First-principles data

Within r²SCAN, silver vanadium sulfide (Ag3VS4) [No. 15] is found to have a m_e* along a of 0.66 m₀, an effective electron mass in the b direction of 0.82 m₀ and a conduction-band effective mass normal to the (001) plane of 10 m₀.
C18H24K2O8S2 [No. 2] was studied in r2SCAN+rVV10, where its m_e* along a equals 1.6 m₀ and its electron effective mass m* along a direction tilted 20° from the reciprocal axis b* equals 46 m₀.
cesium sodium neptunium telluride (Cs2Na2NpTe4) [No. 12] was studied in r2SCAN+rVV10, where its effective electron mass in the b direction equals 2.7 m₀, its conduction-band effective mass 10° off the bc-plane normal equals 10 m₀ and its m_e* (10° from [001]) equals 21 m₀.
Within r2SCAN+rVV10, K2Pb2Te2Se [No. 12] is found to have a m_e* (11° from [001]) of 0.22 m₀, a conduction-band effective mass 11° off the bc-plane normal of 0.83 m₀ and an effective electron mass in the b direction of 2.1 m₀.
C8H16Au2N8Pt [P-1] was studied in r2SCAN+rVV10, where its electron effective mass along a direction 4° from [100] equals 0.20 m₀ and its electron effective mass m* along a direction tilted 4° from the reciprocal axis b* equals 1.8 m₀.
Within r²SCAN, cesium cadmium zinc oxide (Cs2CdZn2O4) [No. 12] is found to have an effective electron mass in the b direction of 0.34 m₀, a m_e* along a of 0.38 m₀ and a conduction-band effective mass normal to the (001) plane of 0.38 m₀.
Within r2SCAN+rVV10, C10H10Br2O6 [No. 9] is found to have an effective electron mass in the b direction of 2.1 m₀.
Within r2SCAN+rVV10, thallium samarium holmium sulfide (Tl2SmHoS4) [No. 10] is found to have a conduction-band effective mass 7° off the bc-plane normal of 0.87 m₀, an effective electron mass in the b direction of 1.1 m₀ and a m_e* (7° from [001]) of 1.1 m₀.
Li2FeV(PO4)2(OH)2 [No. 2] was studied in r2SCAN+U, where its m_e* (8° from [001]) equals 7.0 m₀ and its conduction-band effective mass 17° off the bc-plane normal equals 29 m₀.
Be(NO3)2·4H2O [No. 122] was studied in r2SCAN+rVV10, where its in-plane (ab) electron effective mass equals 20 m₀ and its conduction-band effective mass along c equals 6.9 m₀.
Within r²SCAN, rhombohedral KNbO3 [R3m] is found to have an in-plane (ab) electron effective mass of 1.1 m₀ and a conduction-band effective mass along c of 0.91 m₀.
Mn3VSb2(PO4)6 [No. 146] was studied in r2SCAN+U, where its in-plane (ab) electron effective mass equals 15 m₀ and its conduction-band effective mass along c equals 13 m₀.
yttrium carbodiimide [No. 12] was studied in r²SCAN, where its m_e* (3° from [001]) equals 0.32 m₀, its effective electron mass in the b direction equals 2.4 m₀ and its conduction-band effective mass 3° off the bc-plane normal equals 9.5 m₀.
Within r2SCAN+rVV10, potassium manganese sulfide (K6MnS4) [No. 186] is found to have an in-plane (ab) electron effective mass of 0.50 m₀ and a conduction-band effective mass along c of 0.56 m₀.
Within r2SCAN+rVV10, TlSrBr2Cl [Cmcm] is found to have a m_e* along a of 0.45 m₀, a conduction-band effective mass along c of 0.61 m₀ and an effective electron mass in the b direction of 0.78 m₀.
Within r²SCAN, La2Cd2SbPO2 [P4mm] is found to have an in-plane (ab) electron effective mass of 0.35 m₀ and a conduction-band effective mass along c of 0.71 m₀.
Within r2SCAN+rVV10, CdB12H12 [No. 9] is found to have an effective electron mass in the b direction of 2.1 m₀, a m_e* (⊥ bc) of 3.2 m₀ and a conduction-band effective mass along c of 9.2 m₀.
titanium oxide (Ti7O13) [No. 2] was studied in r2SCAN+U, where its electron effective mass m* along a direction tilted 7° from the reciprocal axis b* equals 1.4 m₀, its electron effective mass along a direction 6° from [100] equals 4.9 m₀ and its effective electron mass at 2° to the ab-plane normal equals 21 m₀.
Within r²SCAN, gallium titanium oxide (Ga2TiO5) [No. 15] is found to have an effective electron mass in the b direction of 0.94 m₀, a conduction-band effective mass along c of 1.1 m₀ and a m_e* (⊥ bc) of 43 m₀.
gold zirconium telluride (Au2ZrTe3) [No. 12] was studied in r2SCAN+rVV10, where its effective electron mass in the b direction equals 0.32 m₀, its effective mass m_n* for electrons 18° away from [101] equals 1.1 m₀ and its m_e* (32° from [001]) equals 4.3 m₀.
AgPb4O4Cl [No. 85] was studied in r2SCAN+rVV10, where its in-plane (ab) electron effective mass equals 0.59 m₀ and its conduction-band effective mass along c equals 0.79 m₀.
Within r2SCAN+rVV10, sodium gallium bromide (NaGaBr2) [No. 123] is found to have an in-plane (ab) electron effective mass of 0.22 m₀ and a conduction-band effective mass along c of 0.89 m₀.
Within r2SCAN+rVV10, Cs2PbBrCl3 [No. 107] is found to have an in-plane (ab) electron effective mass of 0.28 m₀ and a conduction-band effective mass along c of 3.5 m₀.
CaFeB14 [Imma] was studied in r²SCAN, where its effective electron mass in the b direction equals 0.34 m₀, its conduction-band effective mass along c equals 0.47 m₀ and its m_e* along a equals 0.76 m₀.